Computed values

r2SCAN+rVV10 gives Ba2ZnPN (space group P21/m) a specific heat at constant volume at 298 K of 0.298 J/(g K).
DFT-r2SCAN predicts that Li8SrCd4 (space group I4/mmm) has an interband ε2 at 3 eV of 2.6 and an interband ε2 at 5 eV of 1.6.
DFT-r2SCAN gives LaNi3Zn2 (space group P6/mmm) a Drude plasma energy ħΩ_p of 4.38 eV, a square root of the mean-square Fermi velocity of 4.93 ×10⁵ m/s, a ρλ of 13.5 ×10⁻¹⁶ Ω m², a lowest plasma frequency ωp of 3.38 eV, a largest principal plasma frequency of 5.90 eV and a resistivity–mean free path product along the best axis of 8.43 ×10⁻¹⁶ Ω m².
DFT-r2SCAN gives Ge on Si's site next to Se on Si's site in diamond cubic Si (space group Fd-3m) a binding energy (Ge(Si)^0 + Se(Si)^2+ → (Ge(Si)-Se(Si))^2+, energy released on pairing) of 0.08 eV, a binding energy (Ge(Si)^0 + Se(Si)^+ → (Ge(Si)-Se(Si))^+, energy released on pairing) of 0.05 eV and a binding energy (Ge(Si)^0 + Se(Si)^0 → (Ge(Si)-Se(Si))^0, energy released on pairing) of 0.04 eV.
rVV10 gives a freestanding sheet of NbNi2Te2Se (space group P21/m) (1 layer) an energy of cleavage of 0.5 J/m².
r2SCAN+rVV10 predicts that ZrBr (space group R-3m) has a DOS at the Fermi level of 0.16 per eV per atom.
HSE12s predicts that TaZr2SiC4 (space group P3m1) (at 4.5 GPa) has a V/N of 14 A^3/atom.
DFT-r2SCAN gives Mo3S4 (space group P-1) (remark: metallic, and in good metals electrons carry most of the heat) a bulk-to-shear modulus ratio of 1.51, a longitudinal wave velocity of 6.25 km s⁻¹, a transverse wave speed cT of 3.71 km s⁻¹, an average elastic wave velocity vm of 4.10 km s⁻¹, a ΘD of 482 K and an amorphous limit of the lattice thermal conductivity of 1.2 W m⁻¹ K⁻¹.
DFT-r2SCAN predicts that the Ru2Si/Si(111) contact, with interfacial Sn has a specific interfacial energy of 0.30 J/m².
r2SCAN with HSE06 band edges gives a Ba vacancy (V(Ba)) in BaSr2O3 (space group Immm) a full width at half maximum of the emission band at 300 K for electron capture at charge -1 of 0.50 eV.
DFT-HSE06 predicts that the (110) surface of AgZn2GaO4 (space group I-42m) (ending in O over 2 Zn, from the bulk band edges) has a valence band maximum below the vacuum level of 6.9 eV.
r2SCAN+rVV10 gives TlAgOsCl6 (space group C2) a mean Bader charge on thallium atoms of 0.79 e, a mean Bader charge on silver atoms of 0.62 e, a mean Bader charge on osmium atoms of 1.52 e and a mean Bader charge on chlorine atoms of -0.49 e.